First-principles data

When Bi₂InS₄ (R3̄m, no. 166) is calculated with r²SCAN+rVV10, the ratio of the second-largest to the largest principal plasma energy is 1, the solar absorptivity of a planar surface is 61 %, the visible light transmission (VLT) at 10 nm film thickness is 40 %, the −Re(ε)/Im(ε) at a wavelength of 1550 nm is 0.00, the reflectance at 1550 nm is 54 % and the difference in %R between polarizations (λ = 1550 nm) is 1 points.
We ran r2SCAN on Sr2SnGe (P21/m) and found that its C11 is 68.9 GPa, its C12 is 21.3 GPa, its C13 is 23.1 GPa, its C22 is 73.9 GPa, its C23 is 23.0 GPa and its C33 is 72.8 GPa.
We ran r²SCAN+rVV10 with HSE06 band edges on Tl vacancy in TlCuThSe3 (Cmcm) (in the growth that favours it most) and found that its E_f(q = 0, E_F = E_VBM) is 1.29 eV and its E_f(q = -1, E_F = E_VBM) is 1.32 eV.
We ran r2SCAN on GaNiSe₈V₃ (R3m, no. 160) (T = 300 K) and found that its lattice thermal conductivity along the a axis within a single 100 nm grain is 1.9 W/m-K, its intragranular κ_lat along the b axis (grain size 100 nm) is 1.9 W/m-K and its grain-interior phonon thermal conductivity parallel to c at 100 nm grain size is 1.2 W/m-K.